{"formula": "tin diselenide/hafnium triselenide van der Waals heterostructure", "xc": "r2SCAN+rVV10", "interface binding energy [meV/Å^2]": 14.39, "interlayer separation [Å]": 3.544, "interlayer dipole step [eV]": 0.092}
{"formula": "tungsten disulfide/WSi2N4 van der Waals heterostructure", "xc": "r2SCAN+rVV10", "interface binding energy [meV/Å^2]": 19.7, "interlayer separation [Å]": 3.35, "interlayer dipole step [eV]": 0.117}
{"formula": "gallium(II) sulfide/zirconium nitride bromide van der Waals heterostructure", "xc": "r2SCAN+rVV10", "interface binding energy [meV/Å^2]": 13.13, "interlayer separation [Å]": 3.534, "interlayer dipole step [eV]": 0.027}
{"formula": "bismuth oxyiodide/zirconium diselenide van der Waals heterostructure", "xc": "r2SCAN+rVV10", "interface binding energy [meV/Å^2]": 12.3, "interlayer separation [Å]": 3.58, "interlayer dipole step [eV]": -0.133}
{"formula": "PbFI/molybdenum ditelluride van der Waals heterostructure", "xc": "r2SCAN+rVV10", "interface binding energy [meV/Å^2]": 12.67, "interlayer separation [Å]": 3.867}
{"formula": "W0.5Mo0.5S2/MoTeSe van der Waals heterostructure", "xc": "r2SCAN+rVV10", "interface binding energy [meV/Å^2]": 17.6, "interlayer separation [Å]": 3.44, "interlayer dipole step [eV]": -0.00813}
{"formula": "InOCl on MoO3", "xc": "r2SCAN+rVV10", "interface binding energy [meV/Å^2]": 6.69, "interlayer separation [Å]": 2.96, "interlayer dipole step [eV]": -0.0112}
{"formula": "tungsten disulfide/W0.25Mo0.75Se2 van der Waals heterostructure", "xc": "r2SCAN+rVV10", "interface binding energy [meV/Å^2]": 17.6, "interlayer separation [Å]": 3.51, "interlayer dipole step [eV]": 0.0105}